Computed values

formula & space group & case & functional & result \\
\hline
CoNiSi (cobalt nickel silicide) & No. 62 & (110) surface, 4.4 Å thick film & PBEsol+DMFT & electronic heat capacity coefficient 16.653 mJ/(mol K²) \\
intermetallic Zn3Al5 & No. 2 & - & r²SCAN & ΔE_hull 91 meV/atom; E_coh per atom 2.71 eV/atom; total DOS at the Fermi energy 0.33 per eV per atom; Sommerfeld parameter γ from the bare DOS at EF 6.16 mJ/(mol K²); crystal density 4.29 g cm⁻³ \\
Ca3Ni2Sn7 & Cmmm & - & r²SCAN & ΔE_hull 31 meV/atom; E_coh per atom 3.64 eV/atom; total DOS at the Fermi energy 0.47 per eV per atom; Sommerfeld parameter γ from the bare DOS at EF 13.4 mJ/(mol K²); crystal density 6.13 g cm⁻³; SOC-corrected formation energy -0.441 eV/atom \\
Y4Cr2NbSbO14 & C2/m & element: Y & a learned potential, harmonic, at constant volume, on a structure that the potential relaxed and DFT didn't & lattice specific heat Cv at 298 K (harmonic phonons, ML potential) 414 J/(mol K) \\
Ag5Te4 (silver telluride) & No. 87 & - & r²SCAN & ΔE_hull 77 meV/atom; E_coh per atom 2.61 eV/atom; total DOS at the Fermi energy 0.46 per eV per atom; Sommerfeld parameter γ from the bare DOS at EF 9.72 mJ/(mol K²); crystal density 7.86 g cm⁻³; SOC-corrected formation energy -0.014 eV/atom \\
VPt & Pm-3m & on the lattice of VRu & PBEsol+DMFT & electronic heat capacity coefficient 18.588 mJ/(mol K²) \\
TmNi2Ge2 (thulium nickel germanide) & No. 139 & - & r²SCAN & ΔE_hull 0.0 meV/atom; total DOS at the Fermi energy 0.59 per eV per atom; Sommerfeld parameter γ from the bare DOS at EF 7.00 mJ/(mol K²); crystal density 9.23 g cm⁻³ \\
Na3Mn2SbO6 & No. 12 & - & r²SCAN+U & Cv(50 K) 30 J/(mol K); Cv(100 K) 102 J/(mol K); Cv(200 K) 200 J/(mol K); Cv(298 K) 245 J/(mol K); Cv(600 K) 283 J/(mol K); Cv(1000 K) 293 J/(mol K) \\